Calculated properties

crystal & space group & system & expt. & functional & result \\
\hline
C15 Mo$_{2}$Zr & Fd$\bar{3}$m & -1.2% (001) biaxial strain & unstrained Mo2Zr (Laves, Fd-3m): band gap = 0 eV (a metal, no gap) & DFT-PBE & theoretical band gap 0.00 eV \\
Co$_{3}$CrO$_{8}$H$_{4}$ & Pm & - & - & r2SCAN+rVV10 & largest atomic moment 2.32 μB; magnetisation 0.00 T; lead of parallel spins over the best other order -6 meV per magnetic atom \\